When CsCrP2O8 (P-3) is calculated with r2SCAN+U, the calculated total gap width in the non-metallic spin channel is 2.89 eV.